Calculated properties

We ran r²SCAN on monoclinic Er3S6Sm [#11] (remark: 4f levels left out) and found that its theoretical least direct gap is 1.36 eV.